Calculated properties

| formula | symmetry | method | remark | B/G | longitudinal wave velocity [km/s] | sound velocity v$_{T}$ (shear mode) [km/s] | average acoustic velocity [km/s] | Θ$_{D}$ [K] | minimum lattice thermal conductivity [W m⁻¹ K⁻¹] |
|---|---|---|---|---|---|---|---|---|---|
| Eu3AuO6 | P-1 | r²SCAN | - | 2.34 | 4.83 | 2.52 | 2.82 | 346 | 0.93 |
| CeAgGe | P63mc | r²SCAN | - | 1.69 | 4.14 | 2.38 | 2.64 | 276 | 0.61 |
| Y6Bi2As3Te | C2/m | r2SCAN+rVV10 | metallic, and in good metals electrons carry most of the heat | 1.53 | 4.55 | 2.69 | 2.98 | 295 | 0.61 |
| CrSnO$_{4}$B | Pnma, #62 | r2SCAN+U | - | 1.59 | 6.05 | 3.54 | 3.93 | 511 | 1.4 |
| InCoY$_{2}$C | P4/mmm, #123 | r²SCAN | metallic, and in good metals electrons carry most of the heat | 1.71 | 5.22 | 2.99 | 3.32 | 368 | 0.86 |
| Na2ZnCoF6 | P21/c | r2SCAN+U | - | 2.26 | 5.53 | 2.92 | 3.26 | 429 | 1.2 |
| Y4AsP2Se | P2/m | r²SCAN | metallic, and in good metals electrons carry most of the heat | 1.44 | 5.78 | 3.48 | 3.84 | 399 | 0.86 |
| CaCu5Ge2 | Immm | r²SCAN | metallic, and in good metals electrons carry most of the heat | 2.77 | 4.67 | 2.31 | 2.59 | 310 | 0.84 |
| V2Fe3Pt4 | C2/m | r²SCAN | metallic, and in good metals electrons carry most of the heat | 2.10 | 4.89 | 2.64 | 2.95 | 365 | 0.98 |
| ZrCu$_{2}$S$_{3}$ | C2/m, #12 | r²SCAN | - | 2.44 | 4.35 | 2.24 | 2.51 | 281 | 0.69 |
| TiRhMnO$_{6}$ | P-31c, #163 | r2SCAN+U | - | 1.80 | 8.18 | 4.62 | 5.14 | 715 | 2.1 |
| Pd$_{3}$IrZr$_{4}$ | Pm, #6 | r²SCAN | metallic, and in good metals electrons carry most of the heat | 4.10 | 4.57 | 1.96 | 2.22 | 248 | 0.67 |
| TlMg$_{2}$Li | Fm-3m, #225 | r²SCAN | metallic, and in good metals electrons carry most of the heat | 1.90 | 3.58 | 1.99 | 2.22 | 241 | 0.56 |
| CuYTeS | P2$_{1}$/c, #14 | r²SCAN | - | 2.28 | 4.18 | 2.20 | 2.46 | 262 | 0.61 |
| Al$_{2}$AuMgBa | Imm2, #44 | r²SCAN | metallic, and in good metals electrons carry most of the heat | 1.87 | 4.13 | 2.31 | 2.57 | 264 | 0.58 |
| NiSc$_{2}$Y | Pnma, #62 | r²SCAN | metallic, and in good metals electrons carry most of the heat | 2.45 | 4.73 | 2.43 | 2.72 | 287 | 0.67 |
| ZrInMnS$_{3}$ | Cmcm, #63 | r²SCAN | metallic, and in good metals electrons carry most of the heat | 1.49 | 3.74 | 2.22 | 2.46 | 263 | 0.59 |
| EuNiGe3 | I4mm | r²SCAN | metallic, and in good metals electrons carry most of the heat | 1.90 | 4.45 | 2.48 | 2.76 | 311 | 0.75 |
| Zn$_{2}$Zr$_{3}$ | P4/mmm, #123 | r²SCAN | metallic, and in good metals electrons carry most of the heat | 2.22 | 5.01 | 2.66 | 2.97 | 329 | 0.79 |
| Sn$_{5}$Cu$_{6}$Yb$_{3}$ | Immm, #71 | r²SCAN | metallic, and in good metals electrons carry most of the heat | 1.90 | 3.88 | 2.16 | 2.41 | 267 | 0.63 |
| Zn$_{6}$HfY$_{5}$ | Immm, #71 | r²SCAN | metallic, and in good metals electrons carry most of the heat | 1.79 | 4.42 | 2.50 | 2.78 | 297 | 0.68 |
| LaCu2Zn | P63/mmc | r²SCAN | metallic, and in good metals electrons carry most of the heat | 2.58 | 4.02 | 2.03 | 2.28 | 253 | 0.63 |
| GaRuMg$_{2}$ | P6$_{3}$/mmc, #194 | r²SCAN | metallic, and in good metals electrons carry most of the heat | 2.32 | 5.26 | 2.76 | 3.08 | 353 | 0.89 |
| Ga$_{3}$Sc$_{9}$O$_{2}$ | P-3m1, #164 | r²SCAN | metallic, and in good metals electrons carry most of the heat | 1.61 | 6.32 | 3.69 | 4.09 | 467 | 1.1 |